Cd$_{8}$Sb$_{15}$Si$_{8}$Te (space group C2, no. 5)
functional: GGA-PBEsol
bulk modulus: 47 GPa

BeS$_{2}$Zn (space group Cm, no. 8)
functional: GGA-PBEsol
mean electronic relative permittivity: 5.769
long-wavelength refractive index (mean over directions): 2.402

SrMg2PtAu (space group I4mm)
functional: r²SCAN
wavelength (dip in reflectance): 670 nm
reflectance (dip in reflectance): 62 %

Cr$_{2}$InO$_{6}$V (space group R3, no. 146)
functional: r²SCAN+U
elastic constant (C11): 355 GPa
elastic constant (C12): 168 GPa
elastic constant (C13): 151 GPa
elastic constant (C33): 286 GPa
elastic constant (C44): 103 GPa
elastic constant (C14): -6.1 GPa